Q: What does r2SCAN+DMFT at 600 K with a fixed double counting give for orthorhombic Fe5Mn (Amm2)?
A: The daylight transmittance of a metal's 10 nm film by DMFT is 19 %, the paramagnet's gap in DMFT's optics is 0.0 eV, the weight of the conductivity under 0.5 eV by DMFT, as a share of the bands' is 70 %, the absorption coefficient at 5000 nm by DMFT is 36.0 per μm, the reflectance at 5000 nm by DMFT is 87 % and the solar absorptance of a flat surface by DMFT is 28.2 %.